Crystal & Symmetry & Method & Remark & Result \\
\hline
Zr$_{4}$FeCo & I422, no. 97 & EAM (force field) & doubtful: it relaxed to a cell whose proportions differ from the given one's by over 8% & volume of the conventional unit cell 217.2 Å³; number of formula units Z 2; volume per atom 18.10 Å³ \\
MoSi2-type Cr$_{2}$Al & - & r²SCAN & - & volume of the conventional unit cell (Z = 2) 73.69 Å³ \\
LiSeO$_{3}$F & C2/m, no. 12 & r2SCAN+D3(BJ) & - & volume of the conventional unit cell 322.2 Å³; number of atoms in the cell 24; volume per atom 13.43 Å³ \\
RbCsGeF$_{6}$ & P3m1, no. 156 & vdW-DF & - & volume of the conventional unit cell (9 atoms) 165.2 Å³ \\
Pb$_{5}$S$_{4}$Se & I4/mmm, no. 139 & r²SCAN & - & volume of the conventional unit cell 544.7 Å³; number of atoms in the cell 20 \\
Na$_{3}$LaO$_{3}$ & Pm-3m, no. 221 & OFR2 & - & volume of the conventional unit cell 113.4 Å³; number of atoms in the cell 7; volume per atom 16.20 Å³ \\
BiTh$_{2}$ON & Cccm, no. 66 & r2SCANh & - & volume of the conventional unit cell 433.8 Å³; number of atoms in the cell 20 \\
Be3HgS2Se2 & Fmm2 & B3PW91 & - & volume of the conventional unit cell (32 atoms) 585.6 Å³; volume per atom 18.30 Å³ \\
Hf$_{3}$ZrO$_{8}$ & P-42m, no. 111 & PET-MAD-S 1.6 (machine-learned potential) & - & volume of the conventional unit cell 133.9 Å³; number of formula units Z 1 \\
Mg$_{2}$CdS$_{3}$ & Cmc2$_{1}$, no. 36 & r2SCAN+rVV10 & - & volume of the conventional unit cell 559.2 Å³; number of atoms in the cell 24; volume per atom 23.30 Å³ \\
K3Mg2F7 & I4/mmm & PBE0 & - & volume of the conventional unit cell 338.6 Å³; number of atoms in the cell 24 \\
NdNiO3 & Pm-3m & PET-OMat-S (machine-learned potential) & not the ground state & volume of the conventional unit cell (Z = 1) 55.77 Å³ \\
Ga3AlAs3Sb & R3m & GAM & - & volume of the conventional unit cell (hexagonal axes) 630.3 Å³; number of formula units Z 3 \\
delta-NbN & - & PET-MAD (a learned potential that was trained on r2SCAN), at its own relaxed structure and not DFT's & - & volume of the conventional unit cell (Z = 4) 86.32 Å³; volume per atom 10.79 Å³ \\
Ba$_{2}$VSbO$_{6}$ & Fm-3m, no. 225 & GGA-PBEsol & - & volume of the conventional unit cell 522.6 Å³; number of atoms in the cell 40 \\
LaC$_{2}$ & Fm-3m, no. 225 & MACE-MPA-0 (machine-learned potential) & - & volume of the conventional unit cell 210.4 Å³; number of atoms in the cell 12 \\
YHg & Pm-3m, no. 221 & PET-MAD-S 1.6 (machine-learned potential) & - & volume of the conventional unit cell (Z = 1) 51.31 Å³ \\
NbW$_{2}$Mo & Pm, no. 6 & r²SCAN & - & volume of the conventional unit cell (4 atoms) 65.21 Å³ \\
ZrTiGe & I4/mmm, no. 139 & r2SCAN+SOC & - & volume of the conventional unit cell 217.1 Å³; number of formula units Z 4 \\
Pb$_{7}$O$_{4}$(BO$_{3}$)Br$_{3}$ & C2/c, no. 15 & revTPSS & - & volume of the conventional unit cell 3102 Å³; number of atoms in the cell 144 \\
LiAl3SnSb2 & Imm2 & r²SCAN & - & volume of the conventional unit cell 368.3 Å³; number of atoms in the cell 14 \\
Li$_{2}$Pd$_{4}$HgPb & R-3m, no. 166 & r²SCAN & - & volume of the conventional unit cell (hexagonal axes, 24 atoms) 388.8 Å³ \\
Au$_{6}$ZnCu & P4/mmm, no. 123 & SG4 & - & volume of the conventional unit cell 127.3 Å³; number of atoms in the cell 8; volume per atom 15.91 Å³ \\
Mg$_{2}$RhIn$_{5}$ & Cmcm, no. 63 & r²SCAN & - & volume of the conventional unit cell (Z = 4) 704.3 Å³; volume per atom 22.01 Å³ \\
LaLu$_{5}$IrTe$_{2}$ & Amm2, no. 38 & GGA-PBEsol & - & volume of the conventional unit cell 452.4 Å³; number of atoms in the cell 18; volume per atom 25.13 Å³ \\
BNO$_{4}$ & P3$_{1}$21, no. 152 & GGA-PBE & - & volume of the conventional unit cell (Z = 3) 140.8 Å³; volume per atom 7.820 Å³ \\
Ag2BeSnTe4 & No. 121 & r²SCAN & - & volume of the conventional unit cell (16 atoms) 485.5 Å³; volume per atom 30.34 Å³ \\
NbV$_{4}$Rh$_{5}$ & P4/mmm, no. 123 & GGA-PBEsol & - & volume of the conventional unit cell 137.0 Å³; number of atoms in the cell 10 \\
Mn2FeOF5 & Cm & r2SCAN+rVV10 & - & volume of the conventional unit cell 209.0 Å³; number of formula units Z 2; volume per atom 11.61 Å³ \\
WMoS$_{2}$Se$_{2}$ & Cm, no. 8 & PET-OMAD-S+D3(BJ) (machine-learned potential) & - & volume of the conventional unit cell 210.5 Å³; number of formula units Z 2; volume per atom 17.54 Å³ \\
TaRuRhAl & P4mm, no. 99 & PET-OMat-S (machine-learned potential) & - & volume of the conventional unit cell 59.35 Å³; number of formula units Z 1; volume per atom 14.84 Å³ \\
Pb$_{7}$Sb$_{2}$F$_{20}$ & P-1, no. 2 & r2SCAN+rVV10 & - & volume of the conventional unit cell 474.4 Å³; number of atoms in the cell 29 \\